Simulation summary

MgZn<sub>3</sub>Te<sub>4</sub> in #115 / SevenNet-l3i5 (machine-learned potential) / conventional cell volume 246.4 Å³ / number of formula units Z 1